{"formula": "Sc2Rh6B", "sg": "Fm-3m, no. 225", "xc": "LDA", "unit cell volume (36 atoms) [Å³]": 486.6}
{"formula": "KBF4", "sg": "I-42m, no. 121", "xc": "r²SCAN+rVV10", "unit cell volume [Å³]": 177.8, "number of atoms in the cell": 12}
{"formula": "NbRe4", "sg": "I4/mmm", "xc": "SevenNet-0 (machine-learned potential)", "unit cell volume [Å³]": 156.7, "number of formula units Z": 2}
{"formula": "La2PtSe", "sg": "R-3m, no. 166", "xc": "r²SCAN+rVV10", "unit cell volume (hexagonal axes) [Å³]": 338.4, "number of formula units Z": 3, "volume per atom [Å³]": 28.20}